First-principles data

KScC2O6 (No. 148) by MACE-MPA-0+D3(BJ) (machine-learned potential) -> volume of the unit cell (hexagonal axes, 30 atoms) 387.4 Å³
BaFe2O4 (No. 173) by r2SCAN+U -> volume of the unit cell (Z = 8) 902.2 Å³, volume per atom 16.11 Å³
Lu3Y(BO3)4 (No. 160) by r2SCAN meta-GGA -> volume of the unit cell (hexagonal axes) 639.6 Å³, number of atoms in the cell 60, volume per atom 10.66 Å³
MoO3 (No. 7) by r2SCAN+rVV10 -> volume of the unit cell 202.4 Å³, number of formula units Z 4
CoCuAgAl2 (No. 63) by EAM (force field) -> volume of the unit cell 296.1 Å³, number of atoms in the cell 20
Zr2AlC MAX phase by SG4 -> volume of the unit cell 136.0 Å³, number of atoms in the cell 8
CsRbNa4Cu2S4 (Cmmm) by BEEF-vdW -> volume of the unit cell (24 atoms) 685.8 Å³, volume per atom 28.57 Å³
Cs2CuSc3Se6 (No. 150) by r2SCAN+rVV10 -> volume of the unit cell (Z = 2) 688.1 Å³, volume per atom 28.67 Å³